Compound	Symmetry	Functional	Remark	Result
R-3c LaCuO3(10-14) on Cmc21 Cs2Se3(010)	-	r2SCAN+rVV10	this method failed a lab check: work of separation	interfacial work of separation 0.56 J/m^2
N$_2$PbS$_2$	P2$_1$2$_1$2$_1$, orthorhombic	r2SCAN+rVV10 shifted to the HSE06 gap	-	refractive index n (λ → ∞) 2.58; high-frequency dielectric constant ε$_∞$ 6.64; refractive index n (λ = 589 nm) 3.10; long-wavelength Δn 0.259; 589 nm birefringence 0.634; E$_{onset}$ (direct absorption, α = 1/μm) 2.03 eV